Compound, Functional, Net moment per formula unit [μB]
stannite AZTS, r2SCAN meta-GGA, 0.00